1. NiZr3O (space group Cmcm): HSE06 hybrid DFT minimum optical phonon frequency ω_min at the Γ point (imaginary modes negative) 86.22 cm^-1
2. CrSi2 (space group Fddd), +2% biaxial strain in the (001) plane: DFT (PBEsol) minimum optical phonon frequency ω_min at the Γ point (imaginary modes negative) 174.7 cm^-1
3. Pb2ZnMgBr8 (space group C2/m), -3% uniaxial strain along [010]: rVV10 minimum optical phonon frequency ω_min at the Γ point (imaginary modes negative) 27.13 cm^-1
4. Sn2CuAuPd (space group P3m1): PET-OMat-S (machine-learned potential) minimum optical phonon frequency ω_min at the Γ point (imaginary modes negative) 35.59 cm^-1
5. NiCo3AgNb (space group R3m), +1.5% biaxial strain in the (0001) plane: HSE06 hybrid DFT (remark: doubtful: the cells may be in different spin or electronic states, so their differences needn't come from the stated change) minimum optical phonon frequency ω_min at the Γ point (imaginary modes negative) 97.28 cm^-1
6. L12 Ni3Ge, +1.6% uniaxial strain along [111], other dimensions held: r2SCAN meta-GGA minimum optical phonon frequency ω_min at the Γ point (imaginary modes negative) 157.3 cm^-1
7. Ir2RuVO8 (space group Immm): r2SCAN meta-GGA minimum optical phonon frequency ω_min at the Γ point (imaginary modes negative) 172.3 cm^-1
8. Ga2Ag6Ca3Sr (space group R3m): PET-OMat-S (machine-learned potential) minimum optical phonon frequency ω_min at the Γ point (imaginary modes negative) 44.90 cm^-1
9. LiNbO3-type TiMgO3 (space group R3c), -0.5% uniaxial strain along [0001]: DFT (PBEsol) minimum optical phonon frequency ω_min at the Γ point (imaginary modes negative) 241.9 cm^-1, direction-averaged lattice contribution to the thermal conductivity at 300 K 11.62 W/m-K, lattice thermal conductivity perpendicular to the c axis at 300 K 11.80 W/m-K, lattice thermal conductivity κL along c at 300 K 11.27 W/m-K, directionally averaged lattice thermal conductivity at 300 K without isotope scattering 11.75 W/m-K [experiment: unstrained TiMgO3 (R-3): thermal conductivity = 6.7 W/(m K) (ceramic, 298 K, 1.7% porosity), thermal conductivity = 7.53 W/(m K) (commercial dielectric ceramic grade)]
10. Al2Rh4NbTi (space group Pmm2): DFT (PBEsol) minimum optical phonon frequency ω_min at the Γ point (imaginary modes negative) 86.59 cm^-1, total EPC strength λ 0.547, 300 K electron mean free path 2.256 nm
11. ZrHfO4 (space group I-4m2), +0.75% biaxial strain in the (001) plane: r2SCAN meta-GGA minimum optical phonon frequency ω_min at the Γ point (imaginary modes negative) 133.2 cm^-1, direction-averaged lattice contribution to the thermal conductivity at 300 K 16.84 W/m-K, lattice thermal conductivity perpendicular to the c axis at 300 K 20.83 W/m-K, lattice thermal conductivity κL along c at 300 K 8.852 W/m-K, directionally averaged lattice thermal conductivity at 300 K without isotope scattering 16.98 W/m-K
12. InSr3O (space group Pm-3m): DFT (PBEsol) minimum optical phonon frequency ω_min at the Γ point (imaginary modes negative) 82.01 cm^-1, 300 K electron mean free path 3.033 nm
13. L12 Co3Ti (space group Pm-3m), -0.75% biaxial strain in the (001) plane: MACE-MPA-0 (machine-learned potential) minimum optical phonon frequency ω_min at the Γ point (imaginary modes negative) 155.4 cm^-1
14. TeBr3 (space group Cm), at 1.5 GPa: r²SCAN+D3(BJ) minimum optical phonon frequency ω_min at the Γ point (imaginary modes negative) 38.48 cm^-1
15. AuAgNa2Te2 (space group P-6m2): HSE06 hybrid DFT minimum optical phonon frequency ω_min at the Γ point (imaginary modes negative) 10.41 cm^-1
16. GaTi2C (space group R-3m): DFT (PBEsol) minimum optical phonon frequency ω_min at the Γ point (imaginary modes negative) 132.1 cm^-1, phonon-induced electrical resistivity parallel to the basal plane at 300 K 11.45 μΩ·cm, phonon-limited resistivity along the c axis at 300 K 38.78 μΩ·cm, total EPC strength λ 0.217, 300 K electron mean free path 10.99 nm